TlRa2SbO6 in Fm-3m was studied in HSE06, where its calculated direct band gap equals 0.75 eV, its calculated electronic band gap Eg with SOC included equals 0.74 eV and its calculated SOC-corrected minimum direct gap equals 0.74 eV.

Y₅LaS₆ in No. 12 was studied in r2SCAN, where its lightness (L*) equals 85, its CIELAB a* equals 1, its b* value equals 29 and its C*ab equals 29.

Within Meep, on r2SCAN, TiHf₂C₂ in No. 12 is found to have a wire-grid polarizer extinction ratio at 365 nm of 24.1 dB and a 365 nm transmittance as a wire-grid polarizer of 66 %.

AgYSe₂ in No. 19 was studied in r2SCAN with spin–orbit coupling, where its ni at 900 K equals 6.5e+15 per cm³.

Within HSE06 with spin–orbit coupling, electrons in the conduction band of SrScO₅As in No. 15 is found to have a maximum power factor divided by relaxation time at 300 K of 2.8 ×10¹⁰ W/(m K² s), a maximum power factor divided by relaxation time at 600 K of 7.8 ×10¹⁰ W/(m K² s) and a maximum power factor divided by relaxation time at 900 K of 14 ×10¹⁰ W/(m K² s).

A Co substitutional on Cu in InHg₂CuS₄ in No. 31 (in the growth environment that most promotes this defect) was studied in r2SCAN with HSE06 band edges (remark: further charges may be stable), where its defect formation energy at mid-gap equals -0.01 eV.

The (101̄1) surface plane of Ru₃Hf₂Sb₂ in No. 160 (terminated by Hf over Ru, Sb, Ru, Hf and Ru) was studied in r2SCAN, where its WF equals 3.30 eV.

SrGa2Ge2 in P-3m1 was studied in r2SCAN, where its real part of the dielectric function at 633 nm equals 14 and its imaginary permittivity ε″ at 633 nm equals 17.

Cu₂Na₃SbO₆ in No. 12 was studied in r2SCAN, where its bulk modulus B0 equals 96 GPa.

Within r2SCAN, GaPtO₄ in No. 109 is found to have a Pt 5d PDOS at EF (states/eV/Pt atom) of 0.23, a Ga 4s PDOS at EF (states/eV/Ga atom) of 0.00, a Ga 4p PDOS at EF (states/eV/Ga atom) of 0.003 and an O 2p PDOS at EF (states/eV/O atom) of 0.15.

Ti₂NP in No. 194 was studied in PBEsol, where its lowest Γ-point phonon frequency excluding acoustic modes (imaginary reported as negative) equals 166.7 cm-1, its 300 K lattice-scattering resistivity in the basal plane equals 18.37 μΩ-cm, its phonon resistivity ρph parallel to c at T = 300 K equals 17.64 μΩ-cm, its electron-phonon coupling strength λ equals 0.139 and its average distance an electron travels between collisions at 300 K equals 16.57 nm.

Ga₂Fe₂La₂C in No. 12 was studied in r2SCAN, where its mean atomic volume equals 19.3 Å³ per atom.